We ran r²SCAN on Sr2IrNi [R3m] and found that its volume of the unit cell (hexagonal axes, Z = 3) is 369.1 Å³ and its volume per atom is 30.76 Å³.
We ran PET-OMat-S (machine-learned potential) on wurtzite lithium iodide and found that its unit cell volume (Z = 2) is 133.6 Å³ and its volume per atom is 33.39 Å³.
When V10CuAu [C2/m] is calculated with PET-OMat-S (machine-learned potential), the volume of the unit cell is 328.3 Å³ and the number of atoms in the cell is 24.
We ran r²SCAN on AgCu2PS4 [Pmn21] and found that its cell volume V (Z = 2) is 295.5 Å³.
When Ga2AlInO6 [R3] is calculated with GGA-PBEsol, the volume of the conventional unit cell (hexagonal axes, 30 atoms) is 301.8 Å³.
When YSn3 [I4/mmm] is calculated with r²SCAN, the cell volume (8 atoms) is 209.3 Å³.
We ran BEEF-vdW on HfZrTaCu [I4/mmm] and found that its conventional cell volume (16 atoms) is 305.4 Å³.
We ran rigid-ion Morse (force field) on TiSi3O8 [C2/m] and found that its unit cell volume is 212.4 Å³ and its number of atoms in the cell is 24.